Simulation summary

vdW-DF-cx gives tetragonal TiRh₂Al₃ in P4/mmm, tetragonal a cell volume V of 84.93 Å³ and a number of atoms in the cell of 6.

r2SCAN predicts that hexagonal Re₃N in P-6m2, hexagonal has a cell volume V of 48.84 Å³ and a number of atoms in the cell of 4.

PBEsol predicts that tetragonal RbNaCd₂P₂ in P4mm, tetragonal has a cell volume V of 151.2 Å³, a number of formula units Z of 1 and a volume per atom of 25.20 Å³.

HSE06 predicts that rhombohedral Na₂SiTeO₆ in R3, rhombohedral has a cell volume V (hexagonal axes, 30 atoms) of 342.6 Å³.

HSE06+D3 gives tetragonal PtSb₂S₄ in P4/ncc, tetragonal a cell volume V of 650.4 Å³ and a number of formula units Z of 4.

SCAN0 gives tetragonal Hg₂PbGeP₄ in I-4, tetragonal a cell volume V of 379.4 Å³ and a number of atoms in the cell of 16.

r2SCAN gives rhombohedral TiTa₄Fe₆Sb₅ in R3m, rhombohedral a cell volume V (hexagonal axes) of 787.2 Å³ and a number of atoms in the cell of 48.

HISS gives tetragonal CrZnAl₂ in I-4m2, tetragonal (remark: doubtful: a missing or small moment may come from starting with too little spin, or none) a cell volume V of 106.2 Å³ and a number of atoms in the cell of 8.

PBEsol predicts that monoclinic GaSbO₄ in P2/c, monoclinic has a cell volume V (Z = 2) of 127.8 Å³.

r2SCAN predicts that orthorhombic RuBiO₄ in Cmcm, orthorhombic has a cell volume V of 312.3 Å³, a number of formula units Z of 4 and a volume per atom of 13.01 Å³.

r2SCAN predicts that MgNi8 in I4/mmm has a cell volume V (Z = 2) of 198.9 Å³ and a volume per atom of 11.05 Å³.

r2SCAN+D3(BJ) predicts that orthorhombic Cs₂Na₂HfTe₄ in C222, orthorhombic has a cell volume V (18 atoms) of 768.0 Å³.

HSEsol gives tetragonal LaSbSe in P4/nmm, tetragonal a cell volume V (Z = 2) of 163.0 Å³.

r2SCAN+rVV10 predicts that TiW2NiB3 in Cmc21 has a cell volume V (28 atoms) of 285.0 Å³ and a volume per atom of 10.18 Å³.

r2SCAN+rVV10 predicts that monoclinic PbSiF₆ in C2/c, monoclinic has a cell volume V of 385.0 Å³, a number of formula units Z of 4 and a volume per atom of 12.03 Å³.

HSE06 predicts that orthorhombic RbLiZnTeS in C222₁, orthorhombic has a cell volume V of 533.6 Å³ and a number of formula units Z of 4.

revPBE+D3 gives B2 ScCu in Pm-3m a cell volume V of 32.16 Å³ and a number of formula units Z of 1.

PBEsol predicts that orthorhombic Hf₂ZrNi₄Si₄ in Immm, orthorhombic has a cell volume V (Z = 2) of 302.9 Å³.

r2SCAN predicts that trigonal InW₂N₅ in P-3, trigonal has a cell volume V of 1273 Å³ and a number of formula units Z of 10.

r2SCAN+rVV10 predicts that orthorhombic KTi₁₂Sn₂Bi₄Sb₈ in Pmm2, orthorhombic has a cell volume V of 674.2 Å³, a number of formula units Z of 1 and a volume per atom of 24.97 Å³.

MACE-MPA-0 (machine-learned potential) predicts that Mg3HgO4 in Cm has a cell volume V of 432.8 Å³ and a number of formula units Z of 4.

PBEsol gives tetragonal Mg₂AgGaTe₄ in I-42m, tetragonal a cell volume V (16 atoms) of 505.3 Å³.

PET-OMat-S (machine-learned potential) gives rhombohedral Zn₂SSe in R3m, rhombohedral a cell volume V (hexagonal axes) of 262.5 Å³ and a number of formula units Z of 3.

r2SCAN gives orthorhombic BaSr₇Pb₂Te₁₀ in Amm2, orthorhombic a cell volume V (40 atoms) of 1515 Å³ and a volume per atom of 37.88 Å³.